Calculated properties

WC gives the rhenium silicide Re<sub>3</sub>Si in No. 223 a density of states within about 0.2 eV of the Fermi energy of 0.939 states/eV per atom. LDA predicts that hexagonal tungsten mononitride in No. 187 (under biaxial strain of -1% in the (10-10) plane) has a density of states within about 0.2 eV of the Fermi energy of 0.464 states/eV per atom, a Fermi-surface average of v<sub>F</sub> of 7.623 10⁵ m/s, a strain-induced change in total energy of 5.657 meV per atom and a mean in-plane stress σ<sub>∥</sub> (positive = tensile) of -9.332 GPa. PBEsol predicts that the Rh-Cu compound Rh<sub>2</sub>Cu<sub>3</sub> in No. 139 has a density of states within about 0.2 eV of the Fermi energy of 1.269 states/eV per atom, a spin polarization P close to the Fermi level of -12.65 % and a largest local magnetic moment (spin contribution) of 0.312 Bohr magnetons. rSCAN gives Mg3Pt2Cu in P4/mmm a density of states within about 0.2 eV of the Fermi energy of 0.249 states/eV per atom. r²SCAN gives the (110) facet of Sc-Pd-Zn compound Sc<sub>5</sub>Pd<sub>4</sub>Zn in No. 123 (thickness t = 4.6 Å) a density of states within about 0.2 eV of the Fermi energy of 0.800 states/eV per atom. r²SCAN+rVV10 predicts that the yttrium gold phosphide YAuP<sub>2</sub> in No. 119 has a density of states within about 0.2 eV of the Fermi energy of 0.250 states/eV per atom and a Fermi-surface average of v<sub>F</sub> of 5.081 10⁵ m/s. r²SCAN+SOC gives the (110) facet of Mg-Ag-Cu compound Mg<sub>3</sub>AgCu<sub>2</sub> in No. 123 (thickness t = 8.8 Å) (remark: doubtful) a density of states within about 0.2 eV of the Fermi energy of 0.377 states/eV per atom. HSE06 gives the magnesium lanthanum nickel phosphide MgLaNi<sub>2</sub>P<sub>2</sub> in No. 164 (under biaxial strain of -0.5% in the (11-20) plane) a density of states within about 0.2 eV of the Fermi energy of 0.324 states/eV per atom, a strain-induced change in total energy of 0.598 meV per atom and a mean in-plane stress σ<sub>∥</sub> (positive = tensile) of -1.232 GPa. PBEsol gives B19 MoIr in No. 51 (uniaxial strain ε = -3% along [001]) a density of states within about 0.2 eV of the Fermi energy of 0.637 states/eV per atom, a Fermi-surface average of v<sub>F</sub> of 6.040 10⁵ m/s and a uniaxial tensile stress (negative in compression) of -16.98 GPa. PBEsol predicts that the (100) facet of Pt-Al compound PtAl<sub>3</sub> in No. 62 (thickness t = 13.7 Å) has a density of states within about 0.2 eV of the Fermi energy of 0.360 states/eV per atom. r²SCAN predicts that the Sr-Ag-Al compound SrAg<sub>2</sub>Al in No. 160 (in the SrAg<sub>2</sub>Zn lattice) has a density of states within about 0.2 eV of the Fermi energy of 0.496 states/eV per atom, a Fermi-surface average of v<sub>F</sub> of 6.716 10⁵ m/s, a direction-averaged Drude plasma frequency of 5.610 eV, a basal-plane Drude plasma energy ħω_p of 6.633 eV, a c-axis Drude plasma frequency of 2.531 eV and a (ρλ)_avg over directions of 13.01 10⁻¹⁶ Ω m². PBEsol predicts that the (001) facet of Ti-Nb compound TiNb<sub>2</sub> in No. 63 (thickness t = 11.9 Å) has a density of states within about 0.2 eV of the Fermi energy of 1.419 states/eV per atom.